According to r²SCAN+rVV10, CrGeSe3 (R-3) (300 K) has a frequency below which heat is carried in 100 nm grains (50%) of 56 cm-1 and a frequency below which heat is carried in 100 nm grains (90%) of 101 cm-1.